Computed values

r2SCAN+U gives Cu₄NiO₅ [C2/c, #15] a cell volume V (40 atoms) of 396.4 Å³.
r2SCAN+rVV10 gives K2ZrSnTe4 [Pbcm] a cell volume V (32 atoms) of 1090 Å³.
rev-vdW-DF2 gives GaBN₂ [P6̄m2, #187] a cell volume V (Z = 3) of 148.2 Å³.
DFT-r2SCAN gives CaAgP [P-62m] a cell volume V of 178.8 Å³, a number of atoms in the cell of 9 and a volume per atom of 19.87 Å³.
r2SCAN+rVV10 gives delafossite AgInO₂ [R3̄m, #166] a cell volume V (hexagonal axes, 12 atoms) of 175.7 Å³ and a volume per atom of 14.65 Å³.
DFT-PBE predicts that WMoO5 [I4mm] has a cell volume V (Z = 2) of 250.4 Å³.
SevenNet-0 (machine-learned potential) gives MnAl₄ [Im3̄m, #229] a cell volume V (10 atoms) of 176.8 Å³ and a volume per atom of 17.68 Å³.
DFT (LDA) gives Sc₂Os₆C [Fm3̄m, #225] a cell volume V of 494.3 Å³, a number of atoms in the cell of 36 and a volume per atom of 13.73 Å³.
DFT-PBEsol gives PdFe₂Te₄ [C2/m, #12] a cell volume V of 287.9 Å³, a number of atoms in the cell of 14 and a volume per atom of 20.56 Å³.
vdW-DF3-opt2 gives InNbTe2 [P-6m2] a cell volume V (4 atoms) of 114.8 Å³.
DFT-PBE gives rocksalt HfC a cell volume V of 100.6 Å³ and a number of atoms in the cell of 8.
r2SCAN+rVV10 gives Ti₂CoNi₂Si₄ [P3̄m1, #164] a cell volume V (Z = 1) of 123.4 Å³ and a volume per atom of 13.71 Å³.